Cr2SiO4 (Fddd) by B3LYP => μ_spin(Cr) 2.99 Bohr magnetons